Within a calculation of effective masses (r2SCAN on HSE06's structure, without spin-orbit coupling), In<sub>2</sub>O<sub>5</sub>C (Cm, monoclinic) is found to have a hole mass in the lightest direction of 1.56 mₑ, a hole mass in the heaviest direction of 7.34 mₑ, a holes' distance to the next band at their edge of 0.14 eV, a least vertical distance from the electrons' band to the next, near its edge, in r2SCAN of 3.16 eV, a holes' least distance to the next band, among the states near their edge of 0.04 eV and a distance from the electrons' edge to the other spin's of 0.00 eV.
When Cs2CO3 (P21/c) is measured, the density is 4.24 g/cm³. Cs<sub>2</sub>CO<sub>3</sub> (cesium carbonate) (P6<sub>3</sub>/mmc, hexagonal) was studied in r²SCAN, where its density equals 4.19 g/cm³, its energy above competing phases equals 14 meV/atom and its cohesive energy equals 4.78 eV/atom.